First-principles data

[DFT (r2SCAN)] SiSn in Pmma: cell volume per atom = 26.9 Å³/atom
[DFT (r2SCAN)] VMoWS4 in Cm (remark: not the ground state): cell volume per atom = 16.5 Å³/atom
[hybrid DFT (HSE06)] W3S8O in Cmmm, at 8 GPa: cell volume per atom = 24.0 Å³/atom
[PET-OMat-S (machine-learned potential)] CaLa2RhO6 in R-3, (0001)-plane biaxial strain: -2.25%: cell volume per atom = 13.6 Å³/atom